Simulation summary

C<sub>24</sub>H<sub>31</sub>KN<sub>4</sub>O<sub>16</sub> (space group P-1); r²SCAN+rVV10; E<sub>f</sub> -0.32 eV per atom
TaNbAs2 (space group Pc); HSE06; E<sub>f</sub> -0.80 eV per atom
RbInSnBr6 (space group P312); vdW-DF2 (remark: doubtful: it includes the strain energy of another functional's geometry); E<sub>f</sub> -1.32 eV per atom
MnNbSe<sub>5</sub> (space group P2<sub>1</sub>/m); rVV10 (remark: not the ground state); E<sub>f</sub> -0.53 eV per atom
AsBa<sub>6</sub>Br<sub>3</sub>Sb<sub>2</sub> (space group C2/m); r²SCAN+rVV10; E<sub>f</sub> -1.82 eV per atom
CsRbPdC2 (space group P3m1); PBEsol; E<sub>f</sub> 0.06 eV per atom
ScTi2N (space group Cmmm); PET-MAD-S 1.6 (machine-learned potential); E<sub>f</sub> -1.05 eV per atom
Hf<sub>2</sub>NZn (space group Cmcm); r2SCAN; E<sub>f</sub> -1.09 eV per atom
C<sub>15</sub>H<sub>8</sub>Br<sub>2</sub>N<sub>2</sub> (space group P-1); r²SCAN+rVV10; E<sub>f</sub> 0.16 eV per atom
ordered Sc<sub>0.5</sub>Al<sub>0.5</sub>N (space group Pmmm); r2SCAN; E<sub>f</sub> -1.75 eV per atom
Ag<sub>2</sub>GeIn<sub>2</sub>Se<sub>6</sub> (space group Cc); r²SCAN+rVV10; E<sub>f</sub> -0.45 eV per atom
MnPt2Au (space group P4/mmm); r2SCAN; E<sub>f</sub> -0.41 eV per atom
CuHg2AlSe4 (space group I-4); r²SCAN+rVV10; E<sub>f</sub> -0.49 eV per atom
Bi<sub>3</sub>FeMo<sub>2</sub>O<sub>12</sub> (space group C2/c); revPBE; E<sub>f</sub> -1.50 eV per atom
Cu<sub>3</sub>NaTe<sub>2</sub> (space group R3m); r²SCAN+rVV10; E<sub>f</sub> -0.28 eV per atom
Cu<sub>2</sub>GeS<sub>2</sub>Se<sub>2</sub>Zn (space group C2); r2SCAN; E<sub>f</sub> -0.49 eV per atom
half-Heusler LuPtBi (space group F-43m); optB88-vdW; E<sub>f</sub> -0.98 eV per atom
N<sub>3</sub>WY (space group C2/c); HSE06; E<sub>f</sub> -1.08 eV per atom
O<sub>20</sub>SnTi<sub>9</sub> (space group C2/m); r2SCAN; E<sub>f</sub> -3.16 eV per atom
C<sub>4</sub>MoSc<sub>2</sub>V (space group R-3m); r2SCAN; E<sub>f</sub> -0.51 eV per atom
Bi2MgSnO6 (space group R3); HSE06; E<sub>f</sub> -1.59 eV per atom
BeCd<sub>2</sub>MgS<sub>4</sub> (space group Pm); LDA (remark: doubtful: it includes the strain energy of another functional's geometry); E<sub>f</sub> -0.94 eV per atom
CuMo<sub>2</sub>Rh (space group Pmmm); PET-OMAD-S (machine-learned potential); E<sub>f</sub> 0.02 eV per atom
Au<sub>2</sub>Ga<sub>2</sub>Y (space group I4/mmm); HSE06 (remark: doubtful: it includes the strain energy of another functional's geometry); E<sub>f</sub> -0.65 eV per atom
CdPbSn<sub>2</sub>Te<sub>4</sub> (space group P2/m); PBEsol; E<sub>f</sub> -0.29 eV per atom
ordered BaTe<sub>0.8</sub>Se<sub>0.2</sub> (space group Immm); r²SCAN+rVV10; E<sub>f</sub> -2.16 eV per atom
CuF<sub>6</sub>NaNi (space group P-31c); r²SCAN+U; E<sub>f</sub> -2.18 eV per atom
Y2Rh4InGe3 (space group P-4m2); r2SCAN; E<sub>f</sub> -0.84 eV per atom
AgAs<sub>2</sub>NiSr<sub>2</sub> (space group P-6m2); r2SCAN; E<sub>f</sub> -0.84 eV per atom
In0.117Al0.883N (space group P63mc), random alloy; r2SCAN; E<sub>f</sub> -1.42 eV per atom
As<sub>2</sub>Ga<sub>4</sub>NSb (space group I-4); LDA; E<sub>f</sub> -0.23 eV per atom
Hf<sub>2</sub>MnNO<sub>5</sub>Sc (space group P31m); r²SCAN+U; E<sub>f</sub> -3.02 eV per atom